Simulation summary

We ran PET-OMat-S (machine-learned potential) on MnRu3Ge4 (space group No. 146) and found that its unit cell volume (hexagonal axes, 24 atoms) is 347.1 Å³.

When ZrTiSi4 (space group No. 38) is calculated with PET-OMat-S (machine-learned potential), the cell volume V is 187.3 Å³, the number of formula units Z is 2 and the volume per atom is 15.61 Å³.

When K2UGeO6 (space group No. 84) is calculated with r²SCAN+rVV10, the unit cell volume is 319.4 Å³ and the number of formula units Z is 2.

We ran r2SCAN on Bi2O3 (space group No. 43) and found that its cell volume (Z = 8) is 976.4 Å³.

We ran r2SCAN on AgScW2O8 (space group No. 15) and found that its cell volume V is 590.9 Å³ and its number of formula units Z is 4.

When CaI2 (space group No. 164) is calculated with HSE06, the conventional cell volume (3 atoms) is 137.7 Å³.

When CoCuAl2 (space group No. 67) is calculated with PBE, the unit cell volume is 200.1 Å³ and the number of atoms in the cell is 16.

When CuAlSTe (space group No. 9) is calculated with SevenNet-0 (machine-learned potential), the unit cell volume is 368.0 Å³, the number of atoms in the cell is 16 and the volume per atom is 23.00 Å³.